{"formula": "Sr7Al4Si9", "sg": "Fmm2", "xc": "DFT (r2SCAN)", "formation energy relative to the convex hull [meV/atom]": 22, "atomisation energy per atom [eV atom⁻¹]": 3.89, "D(EF) [per eV per atom]": 0.32, "γ_bare [mJ/(mol K²)]": 15.2, "density [g/cm3]": 3.21}
{"formula": "MnPdAu", "sg": "Cm", "xc": "DFT (r2SCAN)", "formation energy relative to the convex hull [meV/atom]": 28, "atomisation energy per atom [eV atom⁻¹]": 3.97, "D(EF) [per eV per atom]": 0.31, "γ_bare [mJ/(mol K²)]": 2.16, "density [g/cm3]": 12.59, "heat of formation with spin-orbit effects included [eV atom⁻¹]": -0.397}
{"formula": "LaSc2Zn", "sg": "P4/mmm", "xc": "DFT (r2SCAN)", "formation energy relative to the convex hull [meV/atom]": 68, "atomisation energy per atom [eV atom⁻¹]": 3.52, "D(EF) [per eV per atom]": 0.67, "γ_bare [mJ/(mol K²)]": 6.28, "density [g/cm3]": 5.01}
{"formula": "NbCrIr6", "sg": "P-6m2", "xc": "DFT (r2SCAN)", "formation energy relative to the convex hull [meV/atom]": 51, "atomisation energy per atom [eV atom⁻¹]": 7.00, "D(EF) [per eV per atom]": 0.59, "γ_bare [mJ/(mol K²)]": 11.12, "density [g/cm3]": 18.8, "heat of formation with spin-orbit effects included [eV atom⁻¹]": -0.413}
{"formula": "Mg6In2Al", "sg": "P-62m", "xc": "DFT (r2SCAN)", "formation energy relative to the convex hull [meV/atom]": 11, "atomisation energy per atom [eV atom⁻¹]": 2.16, "D(EF) [per eV per atom]": 0.31, "γ_bare [mJ/(mol K²)]": 6.57, "density [g/cm3]": 3.40}
{"formula": "LaNiIrAs2", "sg": "P4/nmm", "xc": "DFT (r2SCAN)", "formation energy relative to the convex hull [meV/atom]": 10, "atomisation energy per atom [eV atom⁻¹]": 5.19, "D(EF) [per eV per atom]": 0.28, "γ_bare [mJ/(mol K²)]": 3.35, "density [g/cm3]": 10.2, "heat of formation with spin-orbit effects included [eV atom⁻¹]": -0.896}
{"formula": "BaZn11Al", "sg": "C2/m", "xc": "DFT (r2SCAN)", "formation energy relative to the convex hull [meV/atom]": 103, "atomisation energy per atom [eV atom⁻¹]": 1.79, "D(EF) [per eV per atom]": 0.21, "γ_bare [mJ/(mol K²)]": 6.2, "density [g/cm3]": 6.74}
{"formula": "ScRhCuIn", "sg": "F-43m", "xc": "DFT (r2SCAN)", "formation energy relative to the convex hull [meV/atom]": 88, "atomisation energy per atom [eV atom⁻¹]": 4.51, "D(EF) [per eV per atom]": 0.53, "γ_bare [mJ/(mol K²)]": 5.00, "density [g/cm3]": 8.25}
{"formula": "CoMn2FeN4", "sg": "I-4", "xc": "DFT (r2SCAN)", "formation energy relative to the convex hull [meV/atom]": 76, "atomisation energy per atom [eV atom⁻¹]": 4.65, "D(EF) [per eV per atom]": 0.36, "γ_bare [mJ/(mol K²)]": 6.80, "density [g/cm3]": 5.54}
{"formula": "Ba2Zn4Ga3Si", "sg": "P-4m2", "xc": "DFT (r2SCAN)", "formation energy relative to the convex hull [meV/atom]": 72, "atomisation energy per atom [eV atom⁻¹]": 2.65, "D(EF) [per eV per atom]": 0.44, "γ_bare [mJ/(mol K²)]": 10.4, "density [g/cm3]": 5.94}
{"formula": "LaPtCuGe2", "sg": "I-4m2", "xc": "DFT (r2SCAN)", "formation energy relative to the convex hull [meV/atom]": 37, "atomisation energy per atom [eV atom⁻¹]": 5.04, "D(EF) [per eV per atom]": 0.36, "γ_bare [mJ/(mol K²)]": 4.25, "density [g/cm3]": 9.53, "heat of formation with spin-orbit effects included [eV atom⁻¹]": -0.776}
{"formula": "Heusler Rh2MnSn", "sg": "Fm-3m", "xc": "DFT (r2SCAN)", "formation energy relative to the convex hull [meV/atom]": 0.0, "atomisation energy per atom [eV atom⁻¹]": 4.94, "D(EF) [per eV per atom]": 0.29, "γ_bare [mJ/(mol K²)]": 2.72, "density [g/cm3]": 10.31, "heat of formation with spin-orbit effects included [eV atom⁻¹]": -0.592}
{"formula": "Pd5Zn2Si", "sg": "Pbam", "xc": "DFT (r2SCAN)", "formation energy relative to the convex hull [meV/atom]": 0.0, "atomisation energy per atom [eV atom⁻¹]": 4.12, "D(EF) [per eV per atom]": 0.23, "γ_bare [mJ/(mol K²)]": 4.40, "density [g/cm3]": 10.18}
{"formula": "Au3BiSb", "sg": "P-1", "xc": "DFT (r2SCAN)", "formation energy relative to the convex hull [meV/atom]": 99, "atomisation energy per atom [eV atom⁻¹]": 2.94, "D(EF) [per eV per atom]": 0.37, "γ_bare [mJ/(mol K²)]": 4.40, "density [g/cm3]": 13.53, "heat of formation with spin-orbit effects included [eV atom⁻¹]": 0.108}
{"formula": "Nb2V3P2", "sg": "C2/m", "xc": "DFT (r2SCAN)", "formation energy relative to the convex hull [meV/atom]": 76, "atomisation energy per atom [eV atom⁻¹]": 5.61, "D(EF) [per eV per atom]": 0.77, "γ_bare [mJ/(mol K²)]": 12.60, "density [g/cm3]": 6.74}
{"formula": "LaCoSi", "sg": "P4/nmm", "xc": "r2SCAN+rVV10", "formation energy relative to the convex hull [meV/atom]": 0.0, "atomisation energy per atom [eV atom⁻¹]": 5.32, "D(EF) [per eV per atom]": 0.29, "γ_bare [mJ/(mol K²)]": 2.07, "density [g/cm3]": 6.35}
{"formula": "Cs2Cu3AcF12", "sg": "R-3m", "xc": "DFT (r2SCAN)", "formation energy relative to the convex hull [meV/atom]": 28, "atomisation energy per atom [eV atom⁻¹]": 4.22, "D(EF) [per eV per atom]": 0.04, "γ_bare [mJ/(mol K²)]": 1.6, "density [g/cm3]": 5.29, "heat of formation with spin-orbit effects included [eV atom⁻¹]": -2.711}
{"formula": "Ni5Rh2Pd2", "sg": "P-1", "xc": "DFT (r2SCAN)", "formation energy relative to the convex hull [meV/atom]": 43, "atomisation energy per atom [eV atom⁻¹]": 4.67, "D(EF) [per eV per atom]": 1.02, "γ_bare [mJ/(mol K²)]": 21.60, "density [g/cm3]": 10.55}
{"formula": "La6ScIn2", "sg": "C2/m", "xc": "DFT (r2SCAN)", "formation energy relative to the convex hull [meV/atom]": 63, "atomisation energy per atom [eV atom⁻¹]": 3.89, "D(EF) [per eV per atom]": 0.81, "γ_bare [mJ/(mol K²)]": 17.19, "density [g/cm3]": 6.20}
{"formula": "LaCu2Sb2O4Se2", "sg": "I4/mmm", "xc": "r2SCAN+rVV10", "formation energy relative to the convex hull [meV/atom]": 40, "atomisation energy per atom [eV atom⁻¹]": 4.67, "D(EF) [per eV per atom]": 0.20, "γ_bare [mJ/(mol K²)]": 5.2, "density [g/cm3]": 6.65, "heat of formation with spin-orbit effects included [eV atom⁻¹]": -1.495}
{"formula": "YCm5N6", "sg": "C2/m", "xc": "DFT (r2SCAN)", "formation energy relative to the convex hull [meV/atom]": 7, "atomisation energy per atom [eV atom⁻¹]": 5.94, "D(EF) [per eV per atom]": 0.08, "γ_bare [×10⁻⁴ k_B/K per atom]": 0.23, "density [g/cm3]": 12.37, "total moment μ_tot [μB per formula unit]": 34.98}
{"formula": "LaAu2Ga3", "sg": "C2/m", "xc": "DFT (r2SCAN)", "formation energy relative to the convex hull [meV/atom]": 84, "atomisation energy per atom [eV atom⁻¹]": 3.80, "D(EF) [per eV per atom]": 0.44, "γ_bare [mJ/(mol K²)]": 6.24, "density [g/cm3]": 9.90, "heat of formation with spin-orbit effects included [eV atom⁻¹]": -0.608}
{"formula": "Ba2Au5Ge2", "sg": "P4/mmm", "xc": "DFT (r2SCAN)", "formation energy relative to the convex hull [meV/atom]": 105, "atomisation energy per atom [eV atom⁻¹]": 3.72, "D(EF) [per eV per atom]": 0.34, "γ_bare [mJ/(mol K²)]": 7.29, "density [g/cm3]": 9.47, "heat of formation with spin-orbit effects included [eV atom⁻¹]": -0.494}
{"formula": "Rh3CuAl2", "sg": "P4/mmm", "xc": "DFT (r2SCAN)", "formation energy relative to the convex hull [meV/atom]": 29, "atomisation energy per atom [eV atom⁻¹]": 5.35, "D(EF) [per eV per atom]": 0.43, "γ_bare [mJ/(mol K²)]": 6.12, "density [g/cm3]": 9.05}